Simulation summary

| Crystal | Space group | Functional | Remark | Result |
|---|---|---|---|---|
| BaPdS₂ | Cmcm | HSE06 + SOC | - | undoped conductivity over relaxation time (a, 600 K) 5.4e-05 ×10¹⁸ per Ω m s; undoped conductivity over relaxation time (a, 900 K) 0.0045 ×10¹⁸ per Ω m s; undoped conductivity over relaxation time (b, 600 K) 4e-05 ×10¹⁸ per Ω m s; undoped conductivity over relaxation time (b, 900 K) 0.0031 ×10¹⁸ per Ω m s; undoped conductivity over relaxation time (c, 600 K) 0.00015 ×10¹⁸ per Ω m s; undoped conductivity over relaxation time (c, 900 K) 0.013 ×10¹⁸ per Ω m s |
| Ba₃Si₂As₄ | C2/c | HSE06 + SOC | - | undoped conductivity over relaxation time (900 K) 0.0034 ×10¹⁸ per Ω m s |
| Ge₇Si₂₅ | P1 | HSE06 + SOC | - | undoped conductivity over relaxation time (best conducting, 600 K) 0.00057 ×10¹⁸ per Ω m s; undoped conductivity over relaxation time (best conducting, 900 K) 0.029 ×10¹⁸ per Ω m s; undoped conductivity over relaxation time (second, 600 K) 0.00049 ×10¹⁸ per Ω m s; undoped conductivity over relaxation time (second, 900 K) 0.025 ×10¹⁸ per Ω m s; undoped conductivity over relaxation time (third, 600 K) 0.00033 ×10¹⁸ per Ω m s; undoped conductivity over relaxation time (third, 900 K) 0.018 ×10¹⁸ per Ω m s |
| Tb₂SnS₅ | Pbam | r2SCAN + SOC | The undoped crystal's own electrons and holes change the coefficient by 10 μV/K or more up to 10¹⁹ per cm³ at 600 K and up to 10²⁰ at 900 K, and the second set's often at heavier doping and lower temperature too. Those values, of which some even have their sign reversed, hang on the gap, and on giving electrons and holes the same relaxation time. r2SCAN usually makes a gap too narrow. In the DFT code and without spin-orbit coupling, HSE06 gives these bands a gap of 0.93 eV | undoped conductivity over relaxation time (c, 300 K) 0.00031 ×10¹⁸ per Ω m s; undoped conductivity over relaxation time (c, 600 K) 0.086 ×10¹⁸ per Ω m s; undoped conductivity over relaxation time (c, 900 K) 0.74 ×10¹⁸ per Ω m s |
| ZrSeS | P3m1 | HSE06 + SOC | - | undoped conductivity over relaxation time (600 K) 0.00010 ×10¹⁸ per Ω m s; undoped conductivity over relaxation time (900 K) 0.0094 ×10¹⁸ per Ω m s |
| TbS2 | P21/c | HSE06 | - | undoped conductivity over relaxation time (best conducting, 600 K) 0.00048 ×10¹⁸ per Ω m s; undoped conductivity over relaxation time (best conducting, 900 K) 0.025 ×10¹⁸ per Ω m s; undoped conductivity over relaxation time (second, 600 K) 0.00032 ×10¹⁸ per Ω m s; undoped conductivity over relaxation time (second, 900 K) 0.017 ×10¹⁸ per Ω m s; undoped conductivity over relaxation time (third, 600 K) 0.00011 ×10¹⁸ per Ω m s; undoped conductivity over relaxation time (third, 900 K) 0.0054 ×10¹⁸ per Ω m s |
| Pt5GaP | P4/mmm | HSE06 + SOC | - | undoped conductivity over relaxation time (300 K) 170 ×10¹⁸ per Ω m s; undoped conductivity over relaxation time (600 K) 170 ×10¹⁸ per Ω m s; undoped conductivity over relaxation time (900 K) 180 ×10¹⁸ per Ω m s |
| SrLaAgTe₂S | Cmcm | HSE06 + SOC | - | undoped conductivity over relaxation time (a, 900 K) 0.0017 ×10¹⁸ per Ω m s; undoped conductivity over relaxation time (b, 900 K) 0.00095 ×10¹⁸ per Ω m s; undoped conductivity over relaxation time (c, 900 K) 0.00040 ×10¹⁸ per Ω m s |